TM run on orthorhombic NbWMoSi6 (space group Fmm2) finished: unit cell volume (36 atoms) = 491.0 Å³
TM run on cubic CoNi (space group Pm-3m) finished: conventional cell volume = 21.39 Å³, number of atoms in the cell = 2, volume per atom = 10.70 Å³
r2SCAN+rVV10 run on monoclinic C14H14CdN6O3S2 (space group C2/c) finished: unit cell volume = 1728 Å³, number of formula units Z = 4, volume per atom = 10.80 Å³
LDA run on monoclinic Ga2P2Se3Te3 (space group P2/m) finished: unit cell volume (10 atoms) = 225.8 Å³
HSE06 run on LaPdPb2 (space group Cmcm) finished: conventional cell volume (16 atoms) = 433.5 Å³
SCAN run on hexagonal BaCdSe2 (space group P63/mmc) finished: unit cell volume = 230.4 Å³, number of atoms in the cell = 8
r²SCAN run on Chevrel-phase Mo3S4 finished: cell volume V (hexagonal axes) = 810.6 Å³, number of formula units Z = 6
PBEsol run on cubic CaLi (space group Pm-3m) finished: cell volume V = 61.16 Å³, number of atoms in the cell = 2
PBE+D3(BJ) run on monoclinic WReSe4 (space group Cm) finished: volume of the conventional unit cell (Z = 2) = 236.8 Å³
LDA run on YSAG (Y3Sc2Al3O12) finished: conventional cell volume = 1803 Å³, number of atoms in the cell = 160
PBEsol run on trigonal Ca3Al3Sn2VO14 (space group P321) finished: unit cell volume = 283.3 Å³, number of atoms in the cell = 23
r²SCAN run on tetragonal SrCu2Ge2 (space group I4/mmm) finished: unit-cell volume (Z = 2) = 184.3 Å³